DFT results

According to r2SCAN+U, Mg2Ni3O8 (space group #12) has a net magnetic moment μ of 0.00 μB per atom. At the rVV10+SOC level, VTi2S3Se3 (space group #156) shows a net magnetic moment μ of 0.09 μB per atom. At the r2SCAN+rVV10 level, GdPoAt (space group #59) shows a net magnetic moment μ of 0.00 μB per atom. According to DFT-r2SCAN, Sr2AlS8O28 (space group #14) has a net magnetic moment μ of 0.03 μB per atom.